When LiLa4AgO8 (Cmmm) is calculated with r²SCAN, the cell volume (Z = 2) is 412.2 Å³ and the volume per atom is 14.72 Å³.

When Hf₂GeSiTe₈ (#47) is calculated with PET-OMAD-S (machine-learned potential), the cell volume is 362.4 Å³, the number of formula units Z is 1 and the volume per atom is 30.20 Å³.

When Rb₃NaAu₂Sb₂ (#6) is calculated with SevenNet-0 (machine-learned potential) (remark: doubtful: it relaxed to a cell whose proportions differ from the given one's by over 8%), the cell volume is 288.6 Å³, the number of formula units Z is 1 and the volume per atom is 36.08 Å³.

We ran SevenNet-0 (machine-learned potential) on Y₂CoSi₂ (#12) and found that its cell volume (Z = 4) is 378.7 Å³.

We ran BLYP on LaFe₂Si₂ (#139) and found that its cell volume (10 atoms) is 173.3 Å³.

When PtB (#139) is calculated with GGA-PBEsol, the cell volume is 108.4 Å³ and the number of formula units Z is 4.

When Cd₃Zn₂Se₂S₂Te (#44) is calculated with optB88-vdW, the cell volume is 538.3 Å³ and the number of formula units Z is 2.

When SrAgAlGa₅ (#99) is calculated with HSE12s, the cell volume is 167.2 Å³, the number of atoms in the cell is 8 and the volume per atom is 20.90 Å³.

When BaCdAsF (P4/nmm) is calculated with PET-MAD-S 1.6 (machine-learned potential), the cell volume is 187.6 Å³ and the number of formula units Z is 2.

We ran MACE-MPA-0 (machine-learned potential) on Sc₃GaO (#47) and found that its cell volume (Z = 1) is 85.55 Å³.

We ran r²SCAN on In₃AlN₄ (#65) and found that its cell volume is 186.0 Å³ and its number of formula units Z is 2.

When Cd₂HgZnS₂Se₂ (#39) is calculated with GGA-PBEsol, the cell volume (32 atoms) is 802.7 Å³.